Formula & Space group & Case & Theory & Remark & Result \\
\hline
Cd4TeSe3 & Pmm2, No. 25 & Se on the Cd site, site at 0 0 0, multiplicity 1, Wyckoff letter a & r2SCAN+rVV10 with HSE06 band edges & - & E(2+/+) - E_VBM 0.03 eV; E_CBM - E(2+/+) 1.26 eV; E(+/0) - E_VBM 0.27 eV; E_CBM - E(+/0) 1.02 eV \\
TlSrMnCl5 & C2/c & - & r2SCAN+U+rVV10 & - & shortest Mn–Cl bond length 2.37 angstrom; shortest Sr–Cl bond length 2.78 angstrom; shortest Tl–Cl bond length 3.01 angstrom \\
Sr3AlP3 & Pnma, No. 62 & - & r2SCAN+rVV10 & - & shear modulus 30.1 GPa; Young's modulus 74.7 GPa; Poisson's ratio 0.24; ρ 3.48 g cm⁻³; bulk modulus 47.2 GPa; universal anisotropy index A^U 0.21 \\
C15H15CuN2O6P & P-1 & - & r2SCAN+rVV10 & - & formation energy from the elements -0.43 eV/atom \\
orthorhombic Cr3C2(100) & - & terminated by Cr over C & r2SCAN meta-GGA & - & on-site magnetic moment μ of the outermost Cr atoms 2.64 Bohr magnetons \\
Y4AuGa3 & Pmm2, No. 25 & - & r2SCAN meta-GGA & - & interband contribution to ε_2 at 0.5 eV 60; interband contribution to ε_2 at 0.75 eV 38; interband contribution to ε_2 at 1 eV 36; interband contribution to ε_2 at 1.25 eV 26; interband contribution to ε_2 at 1.5 eV 18; interband contribution to ε_2 at 2 eV 13 \\
CsIrS2 & P63/mmc, No. 194 & - & HSE06 hybrid DFT & - & computed min. direct gap 2.375 eV \\
MgIr3Ga2 & P4/mmm & (103) surface, ending in MgIr3Ga2 over MgIr3Ga2 & r2SCAN meta-GGA & - & Ga surface-atom displacement along the outward normal, referenced to the slab center 0.16 angstrom; Mg surface-atom displacement along the outward normal, referenced to the slab center 0.17 angstrom \\
Cd(BF4)F & C2/c, No. 15 & - & r2SCAN shifted to the HSE06 gap & - & refractive index at 589 nm for light polarized along b 1.38; refractive index at 589 nm normal to the bc plane 1.38; n_c(589 nm) 1.41 \\
PdBr3 & C2/c, No. 15 & - & r2SCAN+rVV10 & - & average Bader volume of Pd 15.2 Å^3; average Bader volume of Br 29.6 Å^3 \\
SiTe glass (atomic ratio Si:Te = 33:67) & - & - & r2SCAN+rVV10 & a learned potential made the glass; this method failed its lab check; its conductivities tend to be low & κ_AF at 600 K 0.120 W m-1 K-1 \\
C19Cr2Fe3O19Sb2 & P-1, No. 2 & under uniaxial strain of -2% in the [010] direction & rVV10 & doubtful: the cell isn't fully relaxed & computed min. direct gap 1.528 eV \\
Sc3Ir7Si4 & C2/m & - & r2SCAN meta-GGA & - & resistivity–mean free path product along the worst axis 57.6 ×10⁻¹⁶ Ω m² \\
MnFe2Ni & P4/mmm & at 2.5 GPa & PET-OMat-S (machine-learned potential) & doubtful: it relaxed to a cell whose proportions differ from the given one's by over 8%; without LO-TO splitting & maximum zone-center phonon frequency (no LO-TO splitting) 298 cm-1 \\
LaCoN2 & P4/nmm, No. 129 & isolated Cu impurity & r2SCAN meta-GGA & - & solution energy of Cu 0.77 eV; Cu solution enthalpy at saturation 0.77 eV; change in supercell volume due to one Cu atom 0.0 Å^3; enthalpy of solution at saturation relative to that from the pure element 0.00 eV \\
Hg2WO4 & C2/c & (010) surface & r2SCAN meta-GGA & - & E_vac − E_VBM 7.09 eV \\
FrK2Sc(PO4)2 & P-3m1, No. 164 & - & r2SCAN meta-GGA & - & electron eff. mass (ab plane) 1.3 mₑ; electron mass parallel to the c-axis 5.4 mₑ \\
RhPtBi2 & P-3m1, No. 164 & - & r2SCAN meta-GGA & metallic, and in good metals electrons carry most of the heat & K/μ 3.25; speed of longitudinal sound waves 3.54 km s⁻¹; transverse acoustic velocity 1.66 km s⁻¹; Debye velocity 1.86 km s⁻¹; T_D 198 K; minimum lattice thermal conductivity 0.49 W m-1 K-1 \\
MnPt & Pmma & - & RPA@PBEsol & not the ground state; doubtful: it includes the strain energy of another functional's geometry & formation energy from the elements -0.52 eV/atom \\
ScHf2Rh3 & P4/mmm & - & PET-OMAD-S (machine-learned potential) & doubtful: it relaxed to a cell whose proportions differ from the given one's by over 8% & formation energy from the elements -0.91 eV/atom \\
NaMgH3 & Pnma & - & r2SCAN meta-GGA & - & ρ 1.52 g cm⁻³; energy above the convex hull of competing phases -16 meV per atom; cohesive energy of the solid 2.26 eV/atom \\
Ta2Co3Ni2 & C2/m, No. 12 & - & r2SCAN meta-GGA & - & computed electronic band gap E_g with SOC included 0.00 eV \\
Zr2VAl3 & R-3m, No. 166 & - & HSE12s & doubtful; without LO-TO splitting & maximum zone-center phonon frequency (no LO-TO splitting) 456 cm-1 \\
MnGaNO & Pca21, No. 29 & - & HSE06 hybrid DFT & not the ground state & strong-absorption onset (α = 10 μm⁻¹) 4.566 eV; reflectance (589 nm) 14.58 %; 589 nm extinction coefficient 0.169; n(193 nm) 2.534; 193 nm extinction coefficient 0.694 \\